DFT results

- Ba2 Nb2 O10 Te1 in Pbca: r²SCANh theoretical energy gap 4.85 eV
- Fe in P63/mmc: r²SCAN theoretical energy gap 0.00 eV [experiment: Fe (Im-3m): band gap = 0 eV (a metal, no gap)]
- MgMo2O4 in Fd-3m, at 12 GPa: r²SCAN theoretical energy gap 0.00 eV
- Fe1 Sc2 in I4/m, no spin: r²SCAN theoretical energy gap 0.00 eV
- HgSiSe in P3m1, at 3 GPa: HSE06 theoretical energy gap 0.00 eV
- Cl1 H2 Np1 O2 in P21/m: HSE06 theoretical energy gap 3.65 eV
- O5 S1 Sr2 in C2/m: HSE06 theoretical energy gap 4.54 eV
- Zr8AgAuIn2 in C2/m: r²SCAN+SOC theoretical energy gap 0.00 eV
- BeHg6Te7 in R3m: HISS theoretical energy gap 0.52 eV
- B4 O12 Sr2 Ti1 Zr1 in P-1: DD-RSH-CAM with spin-orbit coupling theoretical energy gap 7.21 eV
- O4 Pt2 Rb3 in Cmcm: r²SCAN theoretical energy gap 0.30 eV
- Ca1 In4 La1 in Imm2, -3% uniaxial strain along [100]: rVV10 theoretical energy gap 0.00 eV
- Ag1 Al1 Ga1 in C2/m: r²SCAN theoretical energy gap 0.00 eV
- Ag4 Cl6 Zn1 in Cc: r²SCAN+rVV10 theoretical energy gap 2.16 eV
- Ag1 Sr2 in Pnnm, at 1 GPa: HSE06 theoretical energy gap 0.00 eV
- MoPdCoNiGe2 in P4mm, 2 + 2 superlattice: PBEsol+DMFT theoretical energy gap 0.00 eV
- Cu1 Mg1 Rb1 Se2 in Cmme: HSE06 theoretical energy gap 3.33 eV
- Cl1 Cs1 O2 Se1 in P21/m: HSE06 theoretical energy gap 3.23 eV
- H6 Os1 Th1 in R-3m: r²SCAN theoretical energy gap 2.42 eV
- C2 In1 Zn1 Zr4 in P-6m2: r²SCAN theoretical energy gap 0.00 eV
- K2NaZn2H5C4O14 in P21/c: HSE06 theoretical energy gap 6.40 eV
- C6H6CoN8O4 in C2/c: r²SCAN+rVV10 theoretical energy gap 1.64 eV
- As1 Bi1 Mg2 Na2 in P4mm: r²SCAN+rVV10 theoretical energy gap 0.82 eV
- C1 N1 Si1 W1 in P3m1: HSE06 theoretical energy gap 0.00 eV